Crystal, Symmetry, Case, Functional, Maximum distance from Te to its first-shell neighbors [Å], ε_⊥ (normal to the (001) plane) [%]
ordered AgGaS₁.₅Te₀.₅, C2, -1.5% equibiaxial strain in (001), HSE, 2.781, 1.497